We ran r2SCAN on V2MnO4 (No. 227) and found that its cell volume is 604.8 Å³, its number of formula units Z is 8 and its volume per atom is 10.80 Å³. We ran r2SCAN on In8AuMg2 (No. 123) and found that its unit-cell volume is 266.4 Å³, its number of atoms in the cell is 11 and its volume per atom is 24.22 Å³. We ran r2SCAN+rVV10 on TiK2S3 (No. 63) and found that its cell volume (24 atoms) is 622.8 Å³. When β-sodium disulphide is calculated with MACE-MPA-0 (a learned potential that was trained on PBE), at its own relaxed structure and not DFT's, the unit cell volume (8 atoms) is 182.4 Å³.